First-principles data

At the r²SCAN+rVV10 level, Im-3m Nb(110) on P63/m Nb3S4(10-10) shows an ideal work of separation of 3.34 J m-2, a minimum interfacial distance of 2.50 Å and a contact potential difference (CPD) of -0.49 eV. At the DFT-r2SCAN level, Mn3Al in I4/mmm shows a theoretical VBM–CBM gap of 0.00 eV. According to r²SCAN+rVV10 with HSE06 band edges, CaO2H2(0001) (P-3m1) on a SrAu2O4(100) (I4_1/a) substrate has a valence-band edge of CaO2H2 above that of SrAu2O4 of -0.785 eV and a conduction-band edge of CaO2H2 above that of SrAu2O4 of 2.23 eV. According to vdW-DF, BaCa3Sr2Fe2O12 in P-4 has a theoretical VBM–CBM gap of 0.00 eV.